TiRh (P4/mmm) / DFT-r2SCAN / cell volume: 29.44 Å³ / number of formula units Z: 1
CdZnS2 (P3m1, #156) / PET-OMat-S (machine-learned potential) / volume of the unit cell: 92.43 Å³ / number of formula units Z: 1